Computed values

| Crystal | Space group | System | Functional | Remark | Result |
|---|---|---|---|---|---|
| C5MoSi3V | #156 | - | PET-MAD-S 1.6 (machine-learned potential) | without LO-TO splitting | highest optical phonon frequency at Γ 842 cm⁻¹ |
| R-3c Al2O3(0001) on P-3m1 Ge2As2Te5(0001) | - | - | r2SCAN+rVV10 with HSE06 band edges | - | valence band offset of Al2O3 with respect to Ge2As2Te5 -1.91 eV; conduction band offset of Al2O3 with respect to Ge2As2Te5 5.83 eV |
| ordered Mg0.5Zn0.5SnAs2 | #82 | Li_Zn defect, in the growth that favours it most | r2SCAN+rVV10 with HSE06 band edges | - | formation energy in the 0 charge state with the Fermi level at the valence band maximum 0.90 eV; formation energy in the -1 charge state with the Fermi level at the valence band maximum 0.92 eV |
| intermetallic Ag3Al | #44 | - | r2SCAN | - | mean interband ε″ (800–2500 nm) 23 |